r2SCAN run on type-II clathrate Na2RbGe17 finished: L* (CIELAB colour) = 69, CIELAB a* = -4, CIE 1976 b* coordinate = -8, metric chroma C*_ab = 9
r2SCAN run on InZrPd2 (space group Fm-3m, #225) finished: L* (CIELAB colour) = 69, CIELAB a* = -4, CIE 1976 b* coordinate = 4, metric chroma C*_ab = 6